{"formula": "Ti5NbIr2", "sg": "P-4m2", "xc": "r²SCAN", "E_above_hull [meV atom⁻¹]": 0.0, "cohesive energy [eV atom⁻¹]": 6.12, "DOS(EF) [per eV per atom]": 0.92, "Sommerfeld parameter γ from the bare DOS at EF [mJ/(mol K²)]": 17.28, "ρ_calc [g/cm^3]": 9.38, "DFT+SOC formation energy [eV atom⁻¹]": -0.616}
{"formula": "Y2PdCu3Ge4", "sg": "P-4m2", "xc": "r²SCAN", "E_above_hull [meV atom⁻¹]": 50, "cohesive energy [eV atom⁻¹]": 4.53, "DOS(EF) [per eV per atom]": 0.31, "Sommerfeld parameter γ from the bare DOS at EF [mJ/(mol K²)]": 7.3, "ρ_calc [g/cm^3]": 7.41}
{"formula": "tetragonal AgInMn₂Te₄", "sg": "I-42m", "xc": "r2SCAN+rVV10", "heat capacity at constant volume (50 K) [J/(mol K)]": 96.0, "heat capacity at constant volume (100 K) [J/(mol K)]": 154.4, "heat capacity at constant volume (200 K) [J/(mol K)]": 185.6, "heat capacity at constant volume (298 K) [J/(mol K)]": 192.8, "heat capacity at constant volume (600 K) [J/(mol K)]": 197.6, "heat capacity at constant volume (1000 K) [J/(mol K)]": 199.2}
{"formula": "1T-SSeTi", "xc": "r2SCAN+rVV10", "E_above_hull [meV atom⁻¹]": 0.0, "cohesive energy [eV atom⁻¹]": 4.98, "DOS(EF) [per eV per atom]": 0.11, "Sommerfeld parameter γ from the bare DOS at EF [mJ/(mol K²)]": 0.78, "ρ_calc [g/cm^3]": 4.25}
{"formula": "rhombohedral Ge₂NbO₆Ti", "sg": "R3", "xc": "PBEsol+DMFT", "Sommerfeld coefficient γ [mJ/(mol K²)]": 19.36}
{"formula": "amorphous indium-silicon-tellurium (13 at.% In, 20 at.% Si and 67 at.% Te)", "xc": "r2SCAN+rVV10", "remark": "a learned potential made the glass", "phonon entropy Sph (T = 300 K) [k_B per atom]": 5.35, "E_ZPE [meV atom⁻¹]": 25.7}
{"formula": "cubic BiNi₆Y₁₂", "sg": "Im-3", "xc": "r²SCAN", "E_above_hull [meV atom⁻¹]": 0.0, "cohesive energy [eV atom⁻¹]": 4.58, "DOS(EF) [per eV per atom]": 0.87, "Sommerfeld parameter γ from the bare DOS at EF [mJ/(mol K²)]": 38.8, "ρ_calc [g/cm^3]": 5.79, "DFT+SOC formation energy [eV atom⁻¹]": -0.380}
{"formula": "HfRuGe2", "sg": "Pbam", "xc": "r²SCAN", "E_above_hull [meV atom⁻¹]": 35, "cohesive energy [eV atom⁻¹]": 5.68, "DOS(EF) [per eV per atom]": 0.36, "Sommerfeld parameter γ from the bare DOS at EF [mJ/(mol K²)]": 3.44, "ρ_calc [g/cm^3]": 10.95, "DFT+SOC formation energy [eV atom⁻¹]": -0.575}